Calculated properties

Within PET-MAD, harmonic, on a structure that the potential relaxed and DFT didn't, elemental gallium (Ga) (#71) is found to have a ratio of the lowest phonon gap's upper edge to its lower (1 if there is no gap) by a learned potential of 1.04, a zero-point energy by a learned potential of 25.2 meV per atom and a vibrational entropy at 298 K by a learned potential of 39.0 J/(mol K). Experiment gives Ga (orthorhombic, Cmce) a standard entropy of 41.1 J/(mol K) (298 K, marked uncertain).

Within PBEsol+DMFT, AlNi6Te2 (#107) is found to have an electronic heat capacity coefficient γ of 14.769 mJ/(mol K²).